Simulation summary

crystal, space group, system, method, volume [Å³ per atom]
Y4In3GaSe2, Pm, -, MS-B86bl, 25.1
Mg5Cd, Amm2, -, DFT-r2SCAN, 22.0
Mo3Si0.5Ga0.5, Pm-3n, random solid solution, DFT-r2SCAN, 14.8
La4Au2N, Cmce, -, DFT-r2SCAN, 27.6